First-principles data

α-cristobalite GeO₂; r²SCAN; net moment 0.00 μB/formula unit
MnRhNiIn in Pmmm; HSE (remark: another spin order may be lower); net moment 4.93 μB per formula unit
Sr₃W₅N₁₂ in I4₁32; r²SCAN; magnetic moment 0.00 μB/formula unit
Cd2GeS4 in I-42m; GGA-PBEsol; net moment 0.00 μB/formula unit
Ca₂HfVSb₄ in P2/m; rVV10 (remark: another spin order may be lower); total magnetic moment per formula unit 1.63 μB
PbBiO2Cl in Cmcm; r2SCAN+rVV10; magnetic moment 0.00 μB/formula unit
Mo₈ClF₄₇ in I4mm; HSE06+D3; net magnetic moment per formula unit 0.00 μB
Hf₂TiO₆ in P321; r²SCAN; total magnetic moment 0.00 μB/formula unit
La₂RuAlO₆ in R3̄; DFT-LDA (remark: other calculations of this phase find no net moment); total magnetic moment per formula unit 1.00 μB
Mn2Fe2PdNi5 in Pmmm; r²SCAN (remark: another spin order may be lower); net moment 16.82 μB/formula unit
NaBaP in P-62m; HSE; total magnetic moment 0.00 μB/formula unit
Th5AsP4 in Immm; r²SCAN; net magnetic moment 0.00 μB/formula unit
MnUI₆ in P3̄1m; r2SCAN+U+rVV10; total magnetic moment per formula unit 0.00 μB
Sr₄YRh₅Al₂₀Si₁₀ in P4/m; r²SCAN; magnetic moment per formula unit 0.00 μB
CeNi₂Ge₂ in I4/mmm; optB86b-vdW; total magnetic moment per formula unit 0.26 μB
Ni₉In₂Sb in P3̄m1; BEEF-vdW (remark: another spin order may be lower); net moment 0.71 μB per formula unit